Calculated properties

r²SCAN + SOC gives La2Zr2O7 (space group C2/m) an energy separation of the spin-split valence bands of 0.00 meV, a valence-band spin-splitting coefficient α of 0.00 eV Å, a conduction band spin-splitting energy of 0.00 meV and a linear spin-splitting coefficient of the conduction band of 0.00 eV Å. r²SCAN + SOC predicts that AgPH2Se2 (space group C2/m) has an energy separation of the spin-split valence bands of 0.00 meV, a valence-band spin-splitting coefficient α of 0.00 eV Å, a conduction band spin-splitting energy of 0.00 meV and a linear spin-splitting coefficient of the conduction band of 0.00 eV Å. r²SCAN + SOC predicts that Zn(IO3)2 (space group P21) has an energy separation of the spin-split valence bands of 5 meV, a conduction band spin-splitting energy of 200 meV and a linear spin-splitting coefficient of the conduction band of 1.0 eV Å. r²SCAN + SOC gives Ag6Se2ClF (space group R3) an energy separation of the spin-split valence bands of 35 meV, a conduction band spin-splitting energy of 0.00 meV and a linear spin-splitting coefficient of the conduction band of 0.06 eV Å.